DFT results

Q: What does r²SCAN give for CuMgScSe3 (space group P21/m)?
A: The ratio of bulk to shear moduli (K/G) is 3.92, the compressional wave velocity is 4.06 km/s, the transverse sound velocity is 1.77 km/s, the mean sound velocity v_m is 2.00 km/s, the Debye temp. is 218 K and the glass limit of κ_lat is 0.57 W m-1 K-1.

Task: estimate the r²SCAN result for NaBa4Sb3O12 (space group Im-3m, cubic) (for T = 600 K).
Answer: lattice component of thermal conductivity (κ_l) 1.9 W m-1 K-1, lattice thermal conductivity κ_pure of isotopically pure material 1.9 W m-1 K-1, lattice thermal conductivity at a grain size of 100 nm 1.7 W m-1 K-1, lattice thermal diffusivity α_L 0.70 mm²/s, constant-volume volumetric heat capacity ρc_v 2.73 MJ/(m³ K) and C_v-weighted anharmonic phonon linewidth as % of frequency 6.1

Q: What does HSE06 give for a Ce atom occupying a Si site (Ce_Si) in amorphous silicon-nitrogen (42.9 at.% Si and 57.1 at.% N) (site-averaged) (remark: this method missed its lab check in oxides; a learned potential made the glass; only 2 of 6 sites gave a value)?
A: The unrelaxed charge transition level from E_VBM, +1 → 0 in the +1 geometry is 1.29 eV and the vertical CTL (+1 → 0) depth from the CBM is 2.86 eV.

Q: What does HSE06 give for Cs3Ir2O6 (space group R-3)?
A: The calculated direct gap E_g^dir is 1.22 eV.

Task: estimate the r2SCAN with HSE06's shift result for amorphous Si46H35N19 at 1.956 g/cm³ (remark: a learned potential made the glass; this method failed a lab check: refractive index).
Answer: RI at 633 nm 2.620

Task: estimate the r²SCAN result for Sc2Pd2Al3 (space group C2/m).
Answer: volume 17.4 Å³/atom

Task: estimate the PBEsol result for Sc2Co4SnGe (space group P4/nmm).
Answer: net magnetization 0.26 Bohr magnetons per atom

Q: What does r2SCAN+rVV10 give for AlGa3N4(010) [wurtzite (11-20)] with an YOF(0001) overlayer?
A: The work of separation per unit area is 0.724 J/m2, the shortest film–substrate distance is 1.74 Å and the interfacial dipole energy is -1.05 eV.